Calculated properties

| Formula | Symmetry | System | Method | Remark | Result | measured |
|---|---|---|---|---|---|---|
| MgNb2O6 (magnesium niobium oxide) | P21/c, monoclinic | - | DFT (r2SCAN) | - | shortest distance from Nb to another atom 1.866 Å | - |
| Ti3Ge | Pm-3m | - | DFT (r2SCAN) | - | states at the Fermi level 0.84 per eV per atom | - |
| intermetallic TiTaMn4 | F-43m, cubic | - | rev-vdW-DF2 | - | density of states within about 0.2 eV of the Fermi level 1.411 states/eV per atom; spin polarisation near the Fermi level 12.02 %; largest spin moment on one atom 0.737 μB | - |
| YAuTe2 (yttrium gold telluride) | Cc, monoclinic | - | r2SCAN+rVV10 | - | band centre from the valence band top (filled shells, Te 5p) -2.72 eV | - |
| interface between largely disordered Hf3Ru and a-Al2O3, interfacial oxygen 2 nm⁻² | - | - | DFT (r2SCAN) | a learned potential made the glass; this method failed its lab check | effective work function 3.760 eV | - |
| Tl2S (thallium sulfide) | R3, rhombohedral | - | vdW-DF2 | it relaxed far from the starting structure | energy of formation -0.5 eV per atom | Tl2S (R-3): formation enthalpy = -22.7 kcal/mol (298 K) |
| HgRh2Se4 (mercury rhodium selenide) | Fd-3m, cubic | V_Hg center, Δμ at the growth limit of lowest defect ΔH_f | r2SCAN with HSE06 band edges | further charges may be stable | formation energy with Fermi level in mid gap 1.12 eV | - |
| defect chalcopyrite HgGa2Se4 | - | - | r2SCAN0 | - | calculated band gap 2.8 eV | band gap = 1.95 eV (300 K, unpolarized, optical absorption) |
| C14H30CuN8O2S2 | P-1, triclinic | - | r2SCAN+rVV10 shifted to the HSE06 gap | - | onset of direct absorption at 1 per μm 3.80 eV; calculated onset above band gap 0.33 eV; onset of direct absorption at 10 per μm 5.69 eV; direct absorption at 589 nm 0.00 per μm; efficiency of an ideal solar cell 0.5 μm thick by direct absorption 0.2 % | - |
| ordered Hf0.5Zr1.5Hg | P4mm, tetragonal | in the HfZr3Pt2 lattice | r2SCAN+SOC | - | density of states within about 0.2 eV of the Fermi level 0.823 states/eV per atom | - |
| Cu3VSe4 (copper vanadium selenide) | P-43m, cubic | Cu_V center | r2SCAN with HSE06 band edges | - | unpaired electrons (charge 0) 2; unpaired electrons (charge -1) 3; unpaired electrons (charge -2) 2 | - |
| LaAl3O6 (lanthanum aluminum oxide) | C2/m, monoclinic | - | DFT (r2SCAN) | - | volume 12 Å³ per atom | - |